Simulation summary

## AgAsO₃ [#12]
r2SCAN meta-GGA results
remark: elastically unstable
single-crystal elastic constant C11: 306 GPa
single-crystal elastic constant C12: 117 GPa
single-crystal elastic constant C13: 67.6 GPa
single-crystal elastic constant C22: 236 GPa
single-crystal elastic constant C23: 56.4 GPa
single-crystal elastic constant C33: 165 GPa

## Rh₃Ga₂Al [#123]
r2SCAN meta-GGA results
Rh 4d orbital occupancy per atom: 8.4
mean energy of the filled rhodium 4d states measured from the Fermi level: -3.45 eV
Ga 4s orbital occupancy per atom: 1.0
mean energy of the filled gallium 4s states measured from the Fermi level: -8.48 eV
Ga 4p orbital occupancy per atom: 2.1
mean energy of the filled gallium 4p states measured from the Fermi level: -5.06 eV

## LiAgGa₂Po₄ [#82]
HSE06+D3 results
calculated smallest direct band-gap energy Eg,dir: 0.85 eV
mass density: 7.23 g/cc
energy relative to competing phases: 48 meV per atom

## B₂S₂O₉ [#5]
r2SCAN meta-GGA results
powder d_eff: 0.87 pm/V
maximum SHG coefficient d for parallel pump and harmonic polarizations: 1.28 pm/V
Miller coefficient: 0.217 pm/V